Computed values

DFT-HSE06 run on Zn₀.₇₅Mg₀.₂₅SiN₂ [Pna2₁, orthorhombic], configurationally random alloy finished: bandgap calculated with spin–orbit coupling (SOC) = 4.97 eV, calculated Eg (direct) = 5.41 eV, calculated bowing constant of the band gap = 0.30 eV
DFT-r2SCAN run on Mg₂Hf₂Pt₃ [R3̄m, rhombohedral] finished: bandgap calculated with spin–orbit coupling (SOC) = 0.00 eV
DFT-HSE06 run on Mg₆CdZnO₈ [P4/mmm, tetragonal] finished: bandgap calculated with spin–orbit coupling (SOC) = 2.96 eV
r2SCAN+rVV10 run on NbPd₂Te₃ [P2₁/m, monoclinic] finished: bandgap calculated with spin–orbit coupling (SOC) = 0.00 eV